crystal & symmetry & method & result \\
\hline
monoclinic Br6K2NaY & P21/c & r2SCAN+rVV10 & cell volume (Z = 2) 638.6 Å³ \\
hexagonal tungsten trioxide (WO3) & P6mm & r2SCAN meta-GGA & unit cell volume 342.5 Å³; number of atoms in the cell 24 \\
trigonal Ag5O6Pb2 & P-31m & r2SCAN meta-GGA & unit cell volume (13 atoms) 198.8 Å³; volume per atom 15.29 Å³ \\
monoclinic ordered SiTe1.5S0.5 & Cm & rVV10 & unit cell volume 394.2 Å³; number of atoms in the cell 12; volume per atom 32.85 Å³ \\
B2NP & Amm2 & r2SCAN+D4 & volume of the unit cell 302.9 Å³; number of formula units Z 6; volume per atom 12.62 Å³ \\
tetragonal In3TaTi4 & I4/mmm & r2SCAN meta-GGA & cell volume 294.4 Å³; number of atoms in the cell 16 \\
monoclinic FeNi2 & P2/m & r2SCAN meta-GGA & cell volume 131.4 Å³; number of formula units Z 4 \\
BeZn2 & I4/mmm & HSE06 hybrid DFT & unit cell volume 76.38 Å³; number of formula units Z 2; volume per atom 12.73 Å³ \\
orthorhombic titanium disilicide (TiSi2) & Immm & DFT (PBE) & unit-cell volume 85.18 Å³; number of atoms in the cell 6 \\
V4FeS8 & F-43m & DFT (PBEsol) & cell volume V (Z = 4) 845.6 Å³; volume per atom 16.26 Å³ \\
YMgNi & Pmma & r2SCAN meta-GGA & unit cell volume (18 atoms) 367.2 Å³ \\
SrLaCuS3 & Pnma & r2SCAN meta-GGA & unit cell volume 535.7 Å³; number of atoms in the cell 24 \\
Ba3SiAs4 & Pnma & r2SCAN+rVV10 & cell volume 946.6 Å³; number of formula units Z 4 \\
tetragonal AlCl6Rb2Tl & P4/mmm & rev-vdW-DF2 & unit cell volume 315.2 Å³; number of formula units Z 1 \\
tetragonal CrF6PdRb & P42/mmc & r2SCAN+U & volume of the unit cell 275.8 Å³; number of atoms in the cell 18 \\
wurtzite gallium arsenide & P63mc & r2SCANh & cell volume (4 atoms) 90.40 Å³ \\
monoclinic F5SrY & C2/c & DFT (PBEsol) & volume of the conventional unit cell 375.7 Å³; number of atoms in the cell 28 \\
monoclinic GaLa2Pd4Pt2 & C2/m & r2SCAN meta-GGA & cell volume V (18 atoms) 343.3 Å³; volume per atom 19.07 Å³ \\
cubic dipotassium sodium hexafluoroaluminate (K2NaAlF6) & Fm-3m & revPBE+D3(BJ) & unit cell volume 551.0 Å³; number of formula units Z 4 \\
tetragonal Pd6PrTh & P4/mmm & r2SCAN meta-GGA & unit-cell volume (Z = 1) 146.8 Å³ \\
rhombohedral Hf3Ru4Zn & R-3m & DFT (PBEsol) & unit cell volume (hexagonal axes) 376.0 Å³; number of atoms in the cell 24 \\
CsCuCl2 & P-6m2 & DFT (PBE) & volume of the unit cell 189.8 Å³; number of formula units Z 1 \\
trigonal As2CaMgZn & P-3m1 & r2SCAN meta-GGA & volume of the conventional unit cell (10 atoms) 219.7 Å³ \\
wurtzite CdS & P63mc & WC & volume of the conventional unit cell 98.70 Å³; number of atoms in the cell 4; volume per atom 24.67 Å³ \\